With DFT-PBEsol, we obtain for Tl2NaInF6 (I4/m) a unit-cell volume of 324.8 Å³ and a number of atoms in the cell of 20. Calculations on PrNi4Cd (F-43m) with DFT (r2SCAN) yield a cell volume of 356.6 Å³ and a number of atoms in the cell of 24.